Crystal, Space group, Functional, Result
monoclinic AuCu2Sr8, "C2/m, No. 12", r²SCAN, intraband plasma frequency 2.38 eV; Fermi-surface rms average of vF 3.72 ×10⁵ m/s; ρ0λ product 35.1 ×10⁻¹⁶ Ω m²; lowest Drude plasma frequency 2.21 eV; plasma frequency along the direction where it is highest 2.60 eV; figure of merit ρλ along the optimal transport axis 31.4 ×10⁻¹⁶ Ω m²
tetragonal PdNi9Sb2, "P4/mmm, No. 123", r²SCAN, intraband plasma frequency 2.73 eV; Fermi-surface rms average of vF 2.16 ×10⁵ m/s; ρ0λ product 17.1 ×10⁻¹⁶ Ω m²; lowest Drude plasma frequency 2.37 eV; plasma frequency along the direction where it is highest 2.89 eV; figure of merit ρλ along the optimal transport axis 15.0 ×10⁻¹⁶ Ω m²
monoclinic MnAgSrTe3, "P21/m, No. 11", r²SCAN+rVV10, intraband plasma frequency 1.46 eV; Fermi-surface rms average of vF 2.19 ×10⁵ m/s; ρ0λ product 55.0 ×10⁻¹⁶ Ω m²; lowest Drude plasma frequency 1.41 eV; plasma frequency along the direction where it is highest 1.49 eV; figure of merit ρλ along the optimal transport axis 49.6 ×10⁻¹⁶ Ω m²
tetragonal RhFe2Ti3, "P4/mmm, No. 123", r²SCAN, intraband plasma frequency 4.25 eV; Fermi-surface rms average of vF 4.71 ×10⁵ m/s; ρ0λ product 13.4 ×10⁻¹⁶ Ω m²; lowest Drude plasma frequency 4.20 eV; plasma frequency along the direction where it is highest 4.36 eV; figure of merit ρλ along the optimal transport axis 13.3 ×10⁻¹⁶ Ω m²
tetragonal Y2PbO2, "I4/mmm, No. 139", r²SCAN, intraband plasma frequency 4.94 eV; Fermi-surface rms average of vF 9.28 ×10⁵ m/s; ρ0λ product 21.8 ×10⁻¹⁶ Ω m²; lowest Drude plasma frequency 0.55 eV; plasma frequency along the direction where it is highest 6.04 eV; figure of merit ρλ along the optimal transport axis 14.7 ×10⁻¹⁶ Ω m²
tetragonal Ni9NbAs2, "P4/mmm, No. 123", r²SCAN, intraband plasma frequency 2.54 eV; Fermi-surface rms average of vF 2.60 ×10⁵ m/s; ρ0λ product 21.8 ×10⁻¹⁶ Ω m²; lowest Drude plasma frequency 2.04 eV; plasma frequency along the direction where it is highest 2.76 eV; figure of merit ρλ along the optimal transport axis 18.8 ×10⁻¹⁶ Ω m²
tetragonal Al4Au3CuBa2, "P-4m2, No. 115", r²SCAN, intraband plasma frequency 4.09 eV; Fermi-surface rms average of vF 4.79 ×10⁵ m/s; ρ0λ product 16.1 ×10⁻¹⁶ Ω m²; lowest Drude plasma frequency 3.28 eV; plasma frequency along the direction where it is highest 4.44 eV; figure of merit ρλ along the optimal transport axis 13.0 ×10⁻¹⁶ Ω m²
orthorhombic Al5ZnBa2, "Cmcm, No. 63", r²SCAN, intraband plasma frequency 2.65 eV; Fermi-surface rms average of vF 3.89 ×10⁵ m/s; ρ0λ product 29.4 ×10⁻¹⁶ Ω m²; lowest Drude plasma frequency 2.21 eV; plasma frequency along the direction where it is highest 2.95 eV; figure of merit ρλ along the optimal transport axis 24.2 ×10⁻¹⁶ Ω m²
Y6Sn2SbTe3, C2/m, r²SCAN+rVV10, intraband plasma frequency 2.99 eV; Fermi-surface rms average of vF 7.09 ×10⁵ m/s; ρ0λ product 39.6 ×10⁻¹⁶ Ω m²; lowest Drude plasma frequency 2.80 eV; plasma frequency along the direction where it is highest 3.12 eV; figure of merit ρλ along the optimal transport axis 35.9 ×10⁻¹⁶ Ω m²
Ni3Zn5, I4/mmm, r²SCAN, intraband plasma frequency 5.18 eV; Fermi-surface rms average of vF 5.84 ×10⁵ m/s; ρ0λ product 12.9 ×10⁻¹⁶ Ω m²; lowest Drude plasma frequency 5.13 eV; plasma frequency along the direction where it is highest 5.29 eV; figure of merit ρλ along the optimal transport axis 12.6 ×10⁻¹⁶ Ω m²
MgCo2NiC, P4/mmm, r²SCAN, intraband plasma frequency 1.48 eV; Fermi-surface rms average of vF 2.36 ×10⁵ m/s; ρ0λ product 79.3 ×10⁻¹⁶ Ω m²; lowest Drude plasma frequency 1.44 eV; plasma frequency along the direction where it is highest 1.50 eV; figure of merit ρλ along the optimal transport axis 66.6 ×10⁻¹⁶ Ω m²
monoclinic UAgLi2Se4, "P2/m, No. 10", r²SCAN, intraband plasma frequency 1.72 eV; Fermi-surface rms average of vF 2.46 ×10⁵ m/s; ρ0λ product 44.5 ×10⁻¹⁶ Ω m²; lowest Drude plasma frequency 1.16 eV; plasma frequency along the direction where it is highest 2.08 eV; figure of merit ρλ along the optimal transport axis 34.6 ×10⁻¹⁶ Ω m²
monoclinic In2LaSr2Sb4, "C2/m, No. 12", r²SCAN+rVV10, intraband plasma frequency 2.22 eV; Fermi-surface rms average of vF 3.53 ×10⁵ m/s; ρ0λ product 41.1 ×10⁻¹⁶ Ω m²; lowest Drude plasma frequency 1.45 eV; plasma frequency along the direction where it is highest 2.91 eV; figure of merit ρλ along the optimal transport axis 27.8 ×10⁻¹⁶ Ω m²
monoclinic Ga3Pt2Sc2Ge, "Cm, No. 8", r²SCAN, intraband plasma frequency 3.56 eV; Fermi-surface rms average of vF 5.77 ×10⁵ m/s; ρ0λ product 24.2 ×10⁻¹⁶ Ω m²; lowest Drude plasma frequency 2.53 eV; plasma frequency along the direction where it is highest 4.28 eV; figure of merit ρλ along the optimal transport axis 17.2 ×10⁻¹⁶ Ω m²
ScMnCoSi2, I-4m2, r²SCAN, intraband plasma frequency 3.63 eV; Fermi-surface rms average of vF 4.31 ×10⁵ m/s; ρ0λ product 18.0 ×10⁻¹⁶ Ω m²; lowest Drude plasma frequency 3.00 eV; plasma frequency along the direction where it is highest 4.63 eV; figure of merit ρλ along the optimal transport axis 11.8 ×10⁻¹⁶ Ω m²
Zr2Pt2Zn, P4/mbm, r²SCAN, intraband plasma frequency 4.19 eV; Fermi-surface rms average of vF 4.57 ×10⁵ m/s; ρ0λ product 13.7 ×10⁻¹⁶ Ω m²; lowest Drude plasma frequency 3.45 eV; plasma frequency along the direction where it is highest 5.38 eV; figure of merit ρλ along the optimal transport axis 9.21 ×10⁻¹⁶ Ω m²
rhombohedral Zn3Pd2, "R-3m, No. 166", r²SCAN, intraband plasma frequency 6.56 eV; Fermi-surface rms average of vF 11.3 ×10⁵ m/s; ρ0λ product 13.1 ×10⁻¹⁶ Ω m²; lowest Drude plasma frequency 4.89 eV; plasma frequency along the direction where it is highest 7.25 eV; figure of merit ρλ along the optimal transport axis 11.0 ×10⁻¹⁶ Ω m²
rhombohedral W2V3Ti2, "R-3m, No. 166", r²SCAN, intraband plasma frequency 3.42 eV; Fermi-surface rms average of vF 2.72 ×10⁵ m/s; ρ0λ product 12.5 ×10⁻¹⁶ Ω m²; lowest Drude plasma frequency 2.64 eV; plasma frequency along the direction where it is highest 3.75 eV; figure of merit ρλ along the optimal transport axis 10.3 ×10⁻¹⁶ Ω m²
Mn5Co, Cmmm, r²SCAN, intraband plasma frequency 3.62 eV; Fermi-surface rms average of vF 3.26 ×10⁵ m/s; ρ0λ product 13.6 ×10⁻¹⁶ Ω m²; lowest Drude plasma frequency 2.61 eV; plasma frequency along the direction where it is highest 4.15 eV; figure of merit ρλ along the optimal transport axis 10.6 ×10⁻¹⁶ Ω m²
cubic SnNiCoHf, "F-43m, No. 216", r²SCAN, intraband plasma frequency 1.88 eV; Fermi-surface rms average of vF 2.37 ×10⁵ m/s; ρ0λ product 37.0 ×10⁻¹⁶ Ω m²
hexagonal ZnYSi, "P63/mmc, No. 194", r²SCAN, intraband plasma frequency 4.35 eV; Fermi-surface rms average of vF 5.66 ×10⁵ m/s; ρ0λ product 15.3 ×10⁻¹⁶ Ω m²; lowest Drude plasma frequency 3.97 eV; plasma frequency along the direction where it is highest 4.53 eV; figure of merit ρλ along the optimal transport axis 14.2 ×10⁻¹⁶ Ω m²
monoclinic Ga2Zn2Au5, "C2/m, No. 12", r²SCAN, intraband plasma frequency 5.96 eV; Fermi-surface rms average of vF 9.21 ×10⁵ m/s; ρ0λ product 13.5 ×10⁻¹⁶ Ω m²; lowest Drude plasma frequency 5.45 eV; plasma frequency along the direction where it is highest 6.41 eV; figure of merit ρλ along the optimal transport axis 12.2 ×10⁻¹⁶ Ω m²
cubic GaZrPt2, "Fm-3m, No. 225", r²SCAN, intraband plasma frequency 5.99 eV; Fermi-surface rms average of vF 6.65 ×10⁵ m/s; ρ0λ product 9.36 ×10⁻¹⁶ Ω m²
rhombohedral Mg3Ca4, "R-3, No. 148", r²SCAN, intraband plasma frequency 3.57 eV; Fermi-surface rms average of vF 4.22 ×10⁵ m/s; ρ0λ product 17.6 ×10⁻¹⁶ Ω m²; lowest Drude plasma frequency 3.54 eV; plasma frequency along the direction where it is highest 3.63 eV; figure of merit ρλ along the optimal transport axis 17.4 ×10⁻¹⁶ Ω m²
tetragonal Zn4Au3PdLa2, "P-4m2, No. 115", r²SCAN, intraband plasma frequency 4.22 eV; Fermi-surface rms average of vF 4.70 ×10⁵ m/s; ρ0λ product 14.0 ×10⁻¹⁶ Ω m²; lowest Drude plasma frequency 3.11 eV; plasma frequency along the direction where it is highest 4.68 eV; figure of merit ρλ along the optimal transport axis 11.1 ×10⁻¹⁶ Ω m²
TmMgSn, I4/mmm, r²SCAN, intraband plasma frequency 3.11 eV; Fermi-surface rms average of vF 5.51 ×10⁵ m/s; ρ0λ product 29.2 ×10⁻¹⁶ Ω m²; lowest Drude plasma frequency 2.18 eV; plasma frequency along the direction where it is highest 3.49 eV; figure of merit ρλ along the optimal transport axis 23.6 ×10⁻¹⁶ Ω m²
triclinic AuLa3Ge, "P-1, No. 2", r²SCAN, intraband plasma frequency 1.84 eV; Fermi-surface rms average of vF 2.34 ×10⁵ m/s; ρ0λ product 36.7 ×10⁻¹⁶ Ω m²; lowest Drude plasma frequency 1.70 eV; plasma frequency along the direction where it is highest 2.03 eV; figure of merit ρλ along the optimal transport axis 31.2 ×10⁻¹⁶ Ω m²
monoclinic PtGe, "C2/m, No. 12", r²SCAN, intraband plasma frequency 5.44 eV; Fermi-surface rms average of vF 7.83 ×10⁵ m/s; ρ0λ product 14.1 ×10⁻¹⁶ Ω m²; lowest Drude plasma frequency 3.65 eV; plasma frequency along the direction where it is highest 6.22 eV; figure of merit ρλ along the optimal transport axis 11.1 ×10⁻¹⁶ Ω m²
rhombohedral Bi3P, "R3m, No. 160", r²SCAN+rVV10, intraband plasma frequency 1.83 eV; Fermi-surface rms average of vF 6.31 ×10⁵ m/s; ρ0λ product 100 ×10⁻¹⁶ Ω m²; lowest Drude plasma frequency 1.73 eV; plasma frequency along the direction where it is highest 1.88 eV; figure of merit ρλ along the optimal transport axis 90.9 ×10⁻¹⁶ Ω m²
tetragonal CuIr2La5, "I4/mcm, No. 140", r²SCAN, intraband plasma frequency 2.51 eV; Fermi-surface rms average of vF 2.45 ×10⁵ m/s; ρ0λ product 21.4 ×10⁻¹⁶ Ω m²; lowest Drude plasma frequency 2.35 eV; plasma frequency along the direction where it is highest 2.59 eV; figure of merit ρλ along the optimal transport axis 20.4 ×10⁻¹⁶ Ω m²
orthorhombic Ni2TiScH6, "Amm2, No. 38", r²SCAN, intraband plasma frequency 3.81 eV; Fermi-surface rms average of vF 3.64 ×10⁵ m/s; ρ0λ product 13.5 ×10⁻¹⁶ Ω m²; lowest Drude plasma frequency 2.67 eV; plasma frequency along the direction where it is highest 4.95 eV; figure of merit ρλ along the optimal transport axis 9.18 ×10⁻¹⁶ Ω m²
tetragonal PtRu2W, "P4/mmm, No. 123", r²SCAN, intraband plasma frequency 5.67 eV; Fermi-surface rms average of vF 6.70 ×10⁵ m/s; ρ0λ product 11.0 ×10⁻¹⁶ Ω m²; lowest Drude plasma frequency 5.34 eV; plasma frequency along the direction where it is highest 5.83 eV; figure of merit ρλ along the optimal transport axis 10.3 ×10⁻¹⁶ Ω m²